Simulation summary

We ran r²SCAN on rhombohedral Ba₂La₂ZnW₂O₁₂ (R3̄, rhombohedral) and found that its electron band mass is 3.30 m0.
When the monoclinic Cu₂SiS₃(010)/rhombohedral RbHoO₂(101̄4) interface is calculated with r2SCAN+rVV10 with HSE06 band edges (remark: 4f levels left out), the ΔEv (Cu₂SiS₃ relative to RbHoO₂) is 1.30 eV and the ΔEc (Cu₂SiS₃ relative to RbHoO₂) is -1.25 eV.
We ran r2SCAN+rVV10 on tetragonal Th₂N₂Te(101) on a hexagonal MoTe₂(0001) substrate and found that its work of separation is 0.448 J/m², its smallest cross-interface atomic separation is 3.35 Å and its interfacial dipole is -0.959 eV.
When orthorhombic KAgY₂F₈ (Pmmm, orthorhombic) is calculated with r²SCAN, the ⟨V_Bader⟩(K) is 17.4 Å³, the ⟨V_Bader⟩(Ag) is 20.0 Å³, the ⟨V_Bader⟩(Y) is 12.0 Å³ and the ⟨V_Bader⟩(F) is 14.0 Å³.